## Na₂S(111) [Fm3̄m]/Sr₃GaN₃(0001) [P6₃/m] interface
r2SCAN+rVV10 with HSE06 band edges results
valence band discontinuity ΔEv (positive if higher in the film): -1.14 eV
conduction band discontinuity ΔEc (positive if higher in the film): 1.03 eV

## FeAs₂(101) [Pnnm]/Mg₂NF(001) [I4₁/amd] interface
r2SCAN+rVV10 with HSE06 band edges results
valence band discontinuity ΔEv (positive if higher in the film): 1.67 eV
conduction band discontinuity ΔEc (positive if higher in the film): -0.674 eV

## YCuO₂(101̄0) [P6₃/mmc]/Gd₃BiO₃(001) [C2/m] interface
r2SCAN+rVV10 with HSE06 band edges results
remark: 4f levels left out
valence band discontinuity ΔEv (positive if higher in the film): -2.89 eV
conduction band discontinuity ΔEc (positive if higher in the film): 0.42 eV

## I41/amd ThCl4(001) on Fdd2 Ba3P4(110)
r2SCAN+rVV10 with HSE06 band edges results
valence band discontinuity ΔEv (positive if higher in the film): -3.55 eV
conduction band discontinuity ΔEc (positive if higher in the film): 0.461 eV

## SrHCl(001) [P4/nmm]/Cu₂O(110) [Pn3̄m] interface
r2SCAN+rVV10 with HSE06 band edges results
valence band discontinuity ΔEv (positive if higher in the film): -1.70 eV
conduction band discontinuity ΔEc (positive if higher in the film): 1.39 eV

## P63/mmc Sc2O2S(0001) on R-3 CrGeTe3(0001)
r2SCAN+rVV10 with HSE06 band edges results
valence band discontinuity ΔEv (positive if higher in the film): -0.73 eV
conduction band discontinuity ΔEc (positive if higher in the film): 1.85 eV

## Ag₂MoO₄(110) [Fd3̄m]/BAs(110) [F4̄3m] interface
r2SCAN+rVV10 with HSE06 band edges results
valence band discontinuity ΔEv (positive if higher in the film): -1.29 eV
conduction band discontinuity ΔEc (positive if higher in the film): 0.448 eV

## AlInP₂(112) [P4̄m2] [zincblende (110)]/CdSnP₂(110) [I4̄2d] interface, fit 3
HSE06 results
remark: not checked against measurements
valence band discontinuity ΔEv (positive if higher in the film): -0.35 eV
conduction band discontinuity ΔEc (positive if higher in the film): 0.63 eV

## Cmce KO(110) on P42/mnm SnO2(110), fit 4
r2SCAN+rVV10 with HSE06 band edges results
valence band discontinuity ΔEv (positive if higher in the film): 1.59 eV
conduction band discontinuity ΔEc (positive if higher in the film): 2.97 eV

## Gd₃BiO₃(201̄) [C2/m]/ThCu₂P₂(0001) [P3̄m1] interface
r2SCAN+rVV10 with HSE06 band edges results
remark: 4f levels left out
valence band discontinuity ΔEv (positive if higher in the film): 0.92 eV
conduction band discontinuity ΔEc (positive if higher in the film): 1.19 eV

## La₂O₃(0001) [P3̄m1]/AlAs(111)A [F4̄3m] interface
r2SCAN+rVV10 with HSE06 band edges results
valence band discontinuity ΔEv (positive if higher in the film): -3.06 eV
conduction band discontinuity ΔEc (positive if higher in the film): 0.24 eV

## Si₃Ge(210) [P4̄m2] [diamond structure (310)]/RbH(100) [Fm3̄m] interface
r2SCAN+rVV10 with HSE06 band edges results
valence band discontinuity ΔEv (positive if higher in the film): 1.28 eV
conduction band discontinuity ΔEc (positive if higher in the film): -1.80 eV

## Sr₂SnS₄(010) [Ama2]/CuGaS₂(110) [I4̄2d] interface, fit 2
r2SCAN+rVV10 with HSE06 band edges results
valence band discontinuity ΔEv (positive if higher in the film): -1.13 eV
conduction band discontinuity ΔEc (positive if higher in the film): 0.267 eV

## Fm-3m MgO(100) on P21/c Pb2O3(10-1)
r2SCAN+rVV10 with HSE06 band edges results
valence band discontinuity ΔEv (positive if higher in the film): 0.199 eV
conduction band discontinuity ΔEc (positive if higher in the film): 4.90 eV

## MoSe₂(0001) [P6₃/mmc]/AgBr(100) [Fm3̄m] interface
r2SCAN+rVV10 with HSE06 band edges results
valence band discontinuity ΔEv (positive if higher in the film): 0.25 eV
conduction band discontinuity ΔEc (positive if higher in the film): -0.29 eV

## KLaS₂(0001) [R3̄m]/Bi₂O₂S(110) [Pnnm] interface
r2SCAN+rVV10 with HSE06 band edges results
valence band discontinuity ΔEv (positive if higher in the film): 0.394 eV
conduction band discontinuity ΔEc (positive if higher in the film): 2.50 eV

## ZnS(101̄0) [P6₃mc] [4H polytype]/PbSe(111) [Fm3̄m] interface
r2SCAN+rVV10 with HSE06 band edges results
valence band discontinuity ΔEv (positive if higher in the film): -1.86 eV

## ZnGeN₂(010) [Pna2₁]/AlN(112̄0) [P6₃mc] interface
r2SCAN+rVV10 with HSE06 band edges results
valence band discontinuity ΔEv (positive if higher in the film): 0.796 eV
conduction band discontinuity ΔEc (positive if higher in the film): -1.58 eV

## TiPtGe(110) [F4̄3m]/CsPbBr₃(110) [Pm3̄m] interface
r2SCAN+rVV10 with HSE06 band edges results
valence band discontinuity ΔEv (positive if higher in the film): -0.40 eV

## BAs(100) [F4̄3m]/MgO(100) [Fm3̄m] interface
r2SCAN+rVV10 with HSE06 band edges results
valence band discontinuity ΔEv (positive if higher in the film): 4.10 eV
conduction band discontinuity ΔEc (positive if higher in the film): -0.837 eV

## ZnSiAs₂(110) [I4̄2d]/AgGaS₂(110) [I4̄2d] interface, fit 2
r2SCAN+rVV10 results
remark: this method missed its lab check
valence band discontinuity ΔEv (positive if higher in the film): 0.70 eV
conduction band discontinuity ΔEc (positive if higher in the film): 0.45 eV

## F-43m LiZnP(110) on P4/nmm Bi2OS2(001)
r2SCAN+rVV10 with HSE06 band edges results
valence band discontinuity ΔEv (positive if higher in the film): 0.864 eV
conduction band discontinuity ΔEc (positive if higher in the film): 1.78 eV

## P63/m Si3N4(11-20) on I41/a BaMoO4(101)
r2SCAN+rVV10 with HSE06 band edges results
valence band discontinuity ΔEv (positive if higher in the film): 2.50 eV
conduction band discontinuity ΔEc (positive if higher in the film): 2.77 eV

## SnO₂(101) [P4₂/mnm]/Mg₂SiO₄(100) [Pnma] interface
r2SCAN+rVV10 with HSE06 band edges results
valence band discontinuity ΔEv (positive if higher in the film): 0.11 eV
conduction band discontinuity ΔEc (positive if higher in the film): -3.81 eV

## KH(100) [Fm3̄m]/CuInS₂(110) [I4̄2d] interface, fit 2
r2SCAN+rVV10 with HSE06 band edges results
valence band discontinuity ΔEv (positive if higher in the film): -1.25 eV
conduction band discontinuity ΔEc (positive if higher in the film): 2.07 eV

## WSe₂(0001) [P6₃/mmc]/BP(110) [F4̄3m] interface, fit 3
r2SCAN+rVV10 with HSE06 band edges results
valence band discontinuity ΔEv (positive if higher in the film): 0.970 eV
conduction band discontinuity ΔEc (positive if higher in the film): 0.435 eV

## K₃As(101̄0) [P6₃/mmc]/ZnO(112̄0) [P6₃mc] interface
r2SCAN+rVV10 with HSE06 band edges results
valence band discontinuity ΔEv (positive if higher in the film): 2.35 eV
conduction band discontinuity ΔEc (positive if higher in the film): 0.557 eV

## Y₆WO₁₂(112̄0) [R3̄]/GeTe(112̄0) [R3m] interface
r2SCAN+rVV10 with HSE06 band edges results
valence band discontinuity ΔEv (positive if higher in the film): -2.58 eV
conduction band discontinuity ΔEc (positive if higher in the film): 1.14 eV

## BaI₂(001) [Pnma]/Bi₂TeO₆(110) [Cmce] interface
r2SCAN+rVV10 with HSE06 band edges results
valence band discontinuity ΔEv (positive if higher in the film): 1.20 eV
conduction band discontinuity ΔEc (positive if higher in the film): 2.13 eV

## SrTiO₃(110) [Pm3̄m]/La₃TaO₇(001) [Cmcm] interface
r2SCAN+rVV10 with HSE06 band edges results
valence band discontinuity ΔEv (positive if higher in the film): -0.944 eV
conduction band discontinuity ΔEc (positive if higher in the film): -2.54 eV

## I-42d CuAlS2(103) on I-42d CuBSe2(103)
HSE06 results
remark: not checked against measurements
valence band discontinuity ΔEv (positive if higher in the film): -0.86 eV
conduction band discontinuity ΔEc (positive if higher in the film): -0.07 eV

## ZnO(101̄0) [P6₃mc]/6H SiC(0001)B interface
r2SCAN+rVV10 with HSE06 band edges results
valence band discontinuity ΔEv (positive if higher in the film): -2.17 eV
conduction band discontinuity ΔEc (positive if higher in the film): -2.57 eV